Computed values

Formula & Space group & System & lab value & Theory & Electronic heat capacity coefficient γ [mJ/(mol K²)] \\
\hline
TiPt3Cu2 & P2/m & - & - & PBEsol+DMFT & 6.180 \\
hexagonal TiO & P$\bar{6}$2m & (10$\bar{1}$0) plane strained biaxially by -2.4%, remaining dimensions unchanged & - & PBEsol+DMFT & 0.504 \\
tetragonal La$_{2}$RuGaSb & P4/mmm & - & - & PBEsol+DMFT & 4.905 \\
orthorhombic Ag$_{2}$NiAu & Cmmm & - & - & PBEsol+DMFT & 9.676 \\
orthorhombic TaCo$_{5}$ & Cmmm & - & - & PBEsol+DMFT & 56.736 \\
tetragonal CoNi$_{2}$Zn & P4/mmm & - & - & PBEsol+DMFT & 66.04 \\
PtNi2Ge4 & R-3m & - & - & PBEsol+DMFT & 6.048 \\
CuAu-type NbIr & - & (100) in-plane biaxial strain of -2.4% & - & PBEsol+DMFT & 4.042 \\
(10$\bar{1}$0)-oriented hexagonal NiCu surface & P6$_{3}$/mmc & 8.6 Å thick film & - & PBEsol+DMFT & 13.552 \\
orthorhombic CaRu$_{2}$GeP & Fmm2 & - & - & PBEsol+DMFT & 6.925 \\
tetragonal V$_{4}$N$_{3}$ & I4/mmm & - & - & PBEsol+DMFT & 16.198 \\
(0001)-oriented rhombohedral FeCu$_{2}$Al$_{4}$ surface & R$\bar{3}$m & 19.7 Å thick film & - & PBEsol+DMFT & 15.421 \\
tetragonal NiPt$_{6}$In & P4/mmm & - & - & PBEsol+DMFT & 19.424 \\
(11$\bar{2}$0)-oriented trigonal V$_{2}$PdAgS$_{4}$ surface & P$\bar{3}$m1 & 4.7 Å thick film & - & PBEsol+DMFT & 30.016 \\
tetragonal HfMn$_{2}$AsP & P4/mmm & - & - & PBEsol+DMFT & 12.470 \\
cubic ScZrRh$_{2}$ & Fm$\bar{3}$m & - & - & PBEsol+DMFT & 8.224 \\
hexagonal YNiIn & P$\bar{6}$2m & - & - & PBEsol+DMFT & 7.458 \\
orthorhombic Cr$_{4}$CoNiB$_{4}$ & Pmmm & (100) in-plane biaxial strain of -1% & - & PBEsol+DMFT & 21.90 \\
cubic Co$_{3}$Ga & Fm$\bar{3}$m & - & - & PBEsol+DMFT & 80.80 \\
trigonal Ba$_{3}$La$_{6}$CoCu$_{2}$ & P$\bar{3}$1m & - & - & PBEsol+DMFT & 33.01 \\
hexagonal TiAg$_{3}$ & P6$_{3}$/mmc & (0001) plane strained biaxially by +2%, remaining dimensions unchanged & - & PBEsol+DMFT & 21.276 \\
tetragonal V$_{3}$Si & P4/mmm & - & V3Si (A15, Pm-3n): Sommerfeld coefficient = 56 mJ/(mol K²) (unirradiated, derived from upper critical field slope, Hc2 slope and resistivity) & PBEsol+DMFT & 13.000 \\
hexagonal Ti$_{6}$PtAl$_{2}$ & P$\bar{6}$2m & in the unit cell of Hf$_{6}$PtAl$_{2}$ & - & PBEsol+DMFT & 32.796 \\
RuRhCo & I4mm & (110) surface, 9.3 Å film & - & PBEsol+DMFT & 19.713 \\